Simulation summary

Calculations on NaZnAs [Pnma] with HSE06+D3 yield a calculated minimum direct band gap of 1.44 eV, a crystallographic density D_x of 4.96 g/cm^3 and a signed distance to the hull of all other phases (positive above) of -143 meV/atom.

Calculations on Ba3 La1 O9 Ru2 [P63/mmc] with HSE yield a magnetic moment of 0.3 μB/atom.